{"compound": "ZnGeAsP", "space_group": "I212121", "method": "r2SCAN+rVV10", "electron density-of-states effective mass [m_0]": 0.52, "density of states effective mass of holes m_dh [m_0]": 0.63, "minimum energy separation to the next conduction band for states near the CBM [eV]": 0.06, "effective electron mass m_n* in the direction of lowest mass [m_0]": 0.27, "electron effective mass in the heaviest direction [m_0]": 0.28, "splitting between the spin-up and spin-down conduction band minima [eV]": 0.00}